DFT results

Q: What does DFT (r2SCAN) give for Pt4NiAg (space group P4/mmm)?
A: The magnetic moment is 1.87 μB/formula unit.

Task: estimate the DFT (r2SCAN) result for Mg2Mn (space group P4/nmm).
Answer: magnetic moment 0.00 μB/formula unit

Q: What does DFT (r2SCAN) give for L12 ScIr3?
A: The magnetic moment is 0.00 μB/formula unit.

Q: What does DFT (r2SCAN) give for MgPtGa (space group F-43m)?
A: The magnetic moment is 0.00 μB/formula unit.